As1 Au1 S4 Tl2 [P2₁/m]; r2SCAN+rVV10; theoretical least direct gap 1.15 eV; theoretical band gap with spin-orbit coupling 0.94 eV
Mg4 N9 Sb2 Sc3 [C2/m]; HSE06 hybrid DFT; theoretical least direct gap 2.55 eV; theoretical band gap with spin-orbit coupling 2.55 eV